Computed values

Calculations on Ga$_{2}$PAs (space group P3m1) with PBE+D3 yield a cell volume V (4 atoms) of 89.20 Å³.
Calculations on zinc-blende HgSe (space group F-43m) with AM05 yield a cell volume V of 233.4 Å³ and a number of atoms in the cell of 8.
Calculations on Ti3Ru (space group Immm) with vdW-DF2 yield a cell volume V (8 atoms) of 132.6 Å³.
With DFT-PBEsol, we obtain for Na$_{2}$H$_{4}$InO$_{4}$I (space group P4/nmm) a cell volume V (Z = 2) of 343.3 Å³.
With DFT-r2SCAN, we obtain for HfTi$_{2}$Ag$_{3}$ (space group P4/mmm) a cell volume V (Z = 1) of 105.5 Å³.
Calculations on SrCa$_{2}$PbO (space group Pmma) with DFT-r2SCAN yield a cell volume V (10 atoms) of 243.0 Å³.
Calculations on Sc$_{2}$Au$_{2}$Zn$_{3}$ (space group C2/m) with r²SCAN+rVV10 yield a cell volume V (Z = 2) of 242.5 Å³ and a volume per atom of 17.32 Å³.
With DFT-r2SCAN, we obtain for ScHf$_{4}$N$_{5}$ (space group I4/m) a cell volume V (Z = 2) of 230.4 Å³.
Calculations on NiRhPd$_{2}$ (space group P4/mmm) with DFT-r2SCAN yield a cell volume V of 54.88 Å³ and a number of atoms in the cell of 4.
With DFT-PBEsol, we obtain for CsLi$_{2}$Cl$_{3}$ (space group Immm) a cell volume V of 282.8 Å³ and a number of formula units Z of 2.
With DFT-r2SCAN, we obtain for PaPuS$_{4}$ (space group P4/mmm) a cell volume V (Z = 1) of 138.1 Å³.
Calculations on Al5As4Sb (space group I-4) with DFT-r2SCAN yield a cell volume V of 481.5 Å³ and a number of formula units Z of 2.
Calculations on Rh$_{2}$Pt$_{7}$ (space group P-31m) with SevenNet-0 (machine-learned potential) yield a cell volume V of 138.5 Å³ and a number of formula units Z of 1.
Calculations on Sc4GaN5 (space group Immm) with DFT-HSE06 yield a cell volume V of 219.0 Å³ and a number of formula units Z of 2.
With MACE-MPA-0 (machine-learned potential), we obtain for BaLaZr$_{2}$O$_{5}$ (space group P4/mmm) a cell volume V of 142.0 Å³ and a number of atoms in the cell of 9.
With PBE0-1/3, we obtain for LaScTa2O8 (space group #5) a cell volume V (Z = 2) of 295.9 Å³.
Calculations on Ir4CuPd5 (space group P2/m) with DFT-r2SCAN yield a cell volume V (Z = 1) of 143.0 Å³.
With DFT-r2SCAN, we obtain for Ti6Ni16Si7 (space group Fm-3m) a cell volume V of 1363 Å³, a number of atoms in the cell of 116 and a volume per atom of 11.75 Å³.
Calculations on Y$_{4}$As$_{3}$ (space group I-43d) with DFT-r2SCAN yield a cell volume V of 664.4 Å³ and a number of atoms in the cell of 28.
With r²SCAN+rVV10, we obtain for Ra$_{3}$BiO$_{3}$Br$_{3}$ (space group P2$_{1}$/m) a cell volume V of 587.8 Å³ and a number of atoms in the cell of 20.
Calculations on WMoSi$_{4}$ (space group Cmmm) with DFT-r2SCAN yield a cell volume V (12 atoms) of 160.7 Å³ and a volume per atom of 13.39 Å³.
Calculations on Ru3Rh (space group Pm-3m) with PET-MAD-S 1.6 (machine-learned potential) yield a cell volume V (4 atoms) of 54.29 Å³.
With DFT-r2SCAN, we obtain for YNiPt (space group P6$_{3}$/mmc) a cell volume V (6 atoms) of 113.3 Å³.
Calculations on MnInSi (space group Pnma) with DFT-PBEsol yield a cell volume V of 176.5 Å³, a number of atoms in the cell of 12 and a volume per atom of 14.70 Å³.
With DFT-r2SCAN, we obtain for MgIn$_{2}$Te$_{4}$ (space group I-42m) a cell volume V (Z = 2) of 504.2 Å³ and a volume per atom of 36.01 Å³.
Calculations on BaSrGa$_{4}$O$_{8}$ (space group Imm2) with DFT-r2SCAN yield a cell volume V of 410.8 Å³ and a number of formula units Z of 2.
With MACE-MPA-0 (machine-learned potential), we obtain for MgZrS$_{3}$ (space group P1) a cell volume V (Z = 2) of 224.6 Å³.
With r²SCAN+rVV10, we obtain for Nb$_{3}$Ni (space group Pm-3n) a cell volume V of 129.3 Å³, a number of atoms in the cell of 8 and a volume per atom of 16.16 Å³.
Calculations on La$_{3}$TlO (space group Pm-3m) with r²SCAN+rVV10 yield a cell volume V of 129.2 Å³ and a number of atoms in the cell of 5.
With DFT-r2SCAN, we obtain for ZnNi$_{2}$O$_{3}$(O$_{2}$) (space group C2/m) a cell volume V (Z = 4) of 339.5 Å³ and a volume per atom of 10.61 Å³.
With DFT-r2SCAN, we obtain for CaMg15Si8 (space group R3m) a cell volume V (hexagonal axes, Z = 3) of 1575 Å³ and a volume per atom of 21.88 Å³.
With DFT-r2SCAN, we obtain for CaNiN (space group P4/mmm) a cell volume V (3 atoms) of 44.66 Å³ and a volume per atom of 14.89 Å³.